Computed values

## monoclinic C$_{18}$H$_{8}$N$_{4}$O$_{2}$ (No. 12), at a pressure of 2 GPa
rVV10 results
remark: doubtful
electron band mass: 1.21 m0

## (100)-oriented tetragonal Cu$_{8}$P surface (No. 139), d$_{slab}$ = 15.1 Å
HSE results
mean density of states in a window of roughly ±0.2 eV centred on E$_{F}$: 0.245 states/eV per atom

## orthorhombic Sr$_{5}$Cd$_{2}$Sb$_{5}$F (No. 63)
r2SCAN+rVV10 results
⟨V$_{Bader}$⟩(Sr): 20.2 Å³
⟨V$_{Bader}$⟩(Cd): 24.8 Å³
⟨V$_{Bader}$⟩(Sb): 44.3 Å³
⟨V$_{Bader}$⟩(F): 16.8 Å³

## tetragonal CdZn$_{2}$S$_{3}$ (No. 119), +3% isotropic strain within the (001) plane
PET-MAD-S 1.6 (machine-learned potential) results
E$_{strained}$ − E$_{unstrained}$: 7.963 meV atom⁻¹
average in-plane stress (tensile positive): 1.927 GPa

## triclinic Na$_{2}$CaP$_{2}$O$_{7}$ (No. 2), hole-type charge carriers
r2SCAN + spin-orbit coupling results
remark: The holes are so heavy that they may hop rather than move in bands, which the calculation assumes
largest ratio of power factor to scattering time at 300 K: 6.7 ×10¹⁰ W/(m K² s)
largest ratio of power factor to scattering time at 600 K: 6.2 ×10¹⁰ W/(m K² s)
largest ratio of power factor to scattering time at 900 K: 5.8 ×10¹⁰ W/(m K² s)

## HgCdS2 (R3m), holes
r2SCAN + spin-orbit coupling results
remark: The undoped crystal's own electrons and holes change the coefficient by 10 μV/K or more up to 10¹⁸ per cm³ at 600 K and up to 10¹⁹ at 900 K, and the second set's often at heavier doping and lower temperature too. Those values, of which some even have their sign reversed, hang on the gap, and on giving electrons and holes the same relaxation time. r2SCAN usually makes a gap too narrow. HSE06 gives these bands a gap of 1.11 eV
thermopower S with 1e+18 carriers/cm³ at 600 K: 536 μV K⁻¹
thermopower S with 1e+19 carriers/cm³ at 600 K: 467 μV K⁻¹
thermopower S with 1e+20 carriers/cm³ at 600 K: 276 μV K⁻¹
thermopower S with 1e+21 carriers/cm³ at 600 K: 110 μV K⁻¹

## tetragonal Pd$_{4}$Au$_{3}$Bi (No. 139)
r²SCAN results
interband part of Im ε(ω) at a photon energy of 0.5 eV: 60
interband part of Im ε(ω) at a photon energy of 0.75 eV: 55
interband part of Im ε(ω) at a photon energy of 1 eV: 39
interband part of Im ε(ω) at a photon energy of 1.25 eV: 30
interband part of Im ε(ω) at a photon energy of 1.5 eV: 24
interband part of Im ε(ω) at a photon energy of 2 eV: 19

## Y3Pd2Ga (P4/mmm)
LAK results
mean density of states in a window of roughly ±0.4 eV centred on E$_{F}$: 0.530 states/eV per atom

## rhombohedral SrZrSb$_{2}$ (No. 166)
r2SCAN+rVV10 results
mean Bader effective charge Q$_{B}$ of Sr: 1.37 e
mean Bader effective charge Q$_{B}$ of Zr: 1.61 e
mean Bader effective charge Q$_{B}$ of Sb: -1.49 e

## Sc5SiS5 (C2/m)
r²SCAN results
elastic stiffness constant C$_{11}$: 158 GPa
elastic stiffness constant C$_{12}$: 31.2 GPa
elastic stiffness constant C$_{13}$: 46.3 GPa
elastic stiffness constant C$_{22}$: 207 GPa
elastic stiffness constant C$_{23}$: 32.4 GPa
elastic stiffness constant C$_{33}$: 170 GPa

## K2U(PO4)2 (P-3)
r2SCAN+U results
electron band mass: 14.00 m0

## tetragonal Nb$_{2}$Pd$_{3}$Cu (No. 123)
r²SCAN results
electronic density of states at the Fermi level N(E$_{F}$): 0.74 per eV per atom

## NaLuAs2O7 (C2)
HSE results
theoretical minimum direct band gap: 5.73 eV
theoretical E$_{g}$^SOC: 5.68 eV
theoretical min. direct gap (incl. SOC): 5.73 eV

## orthorhombic BaYCuSe$_{3}$ (No. 63), La atom occupying a Ba lattice site, in the growth regime where the defect forms most readily
r2SCAN+rVV10 with HSE06 band edges results
remark: further charges may be stable
formation energy in the +1 charge state with the Fermi level at the valence band maximum: -0.71 eV
formation energy in the 0 charge state with the Fermi level at the valence band maximum: 1.03 eV

## rhombohedral Mg$_{2}$SnZn$_{2}$O$_{5}$ (No. 160)
r²SCAN results
wavenumber of the lowest-lying optical phonon at the Brillouin zone centre (negative if imaginary): 20.19 cm^-1

## rhombohedral LiGe$_{3}$SbTe$_{5}$ (No. 160)
AMSET without the carriers' screening of phonons (r2SCAN's bands fitted to HSE06's, with spin-orbit coupling) results
POP share of the total electron scattering rate at 600 K (pure crystal): 67 %
n-type power factor anisotropy at 600 K (AMSET, best-axis peak over worst-axis value at the same doping): 2.3
AMSET-calculated best-axis power factor (PF) at 600 K, maximized over electron concentration: 7.3 μW/(cm K²)
electrical conductivity σ calculated with AMSET for 10¹⁹ cm⁻³ electron doping at 600 K: 84 S/cm
AMSET carrier mobility at an n-type doping level of 10¹⁹ cm⁻³ and T = 600 K: 52 cm² V⁻¹ s⁻¹

## tetragonal SrIn$_{4}$Ga$_{3}$ (No. 123)
r²SCAN results
resistivity–mean free path product along the worst axis: 41.4 ×10⁻¹⁶ Ω m²

## Hf(0001) on Ti2N(101) (anti-rutile structure)
r2SCAN+rVV10 results
work of separation: 3.95 J/m^2
work of adhesion W$_{ad}$ (at most 2γ_metal): 3.95 J/m^2
interlayer distance at the interface: 1.65 Å

## rhombohedral FeGeF$_{6}$ (No. 148)
GGA-PBEsol results
remark: without LO-TO splitting
highest Γ-point phonon frequency: 546 cm^-1

## hexagonal NbV$_{2}$ (No. 194)
r²SCAN results
4d-projected electron count per Nb site in the occupied bands: 4.3
occupied Nb 4d band center relative to the Fermi level: -1.54 eV
3d-projected electron count per V site in the occupied bands: 4.0
occupied V 3d band center relative to the Fermi level: -1.29 eV

## monoclinic Ga$_{2}$O$_{3}$, complex formed by a S atom occupying an O lattice site and a N atom occupying an O lattice site
HSE results
remark: N_O–S_O(+5) may not be converged; the host may rearrange around N_O–S_O(+5); S_O(+4) may not be converged; the host may rearrange around S_O(+4)
pairing energy (positive if bound) for ($\mathrm{N_{O}}$–$\mathrm{S_{O}}$)$^{+5}$ from $\mathrm{N_{O}}^{+1}$ + $\mathrm{S_{O}}^{+4}$: 0.85 eV

## Ga5As3S3 (Pmm2), self-trapped hole
r²SCAN results
remark: no self-trapped carrier was found
self-trapping energy: 0.00 eV

## orthorhombic Sr$_{2}$ZnTeS$_{5}$ (No. 36)
r²SCAN results
remark: has imaginary modes; without LO-TO splitting
highest Γ-point phonon frequency: 338 cm^-1

## tetragonal TiCo$_{2}$Al$_{2}$ (No. 139), at a pressure of 4 GPa
GGA-PBEsol results
theoretical energy band gap: 0.0 eV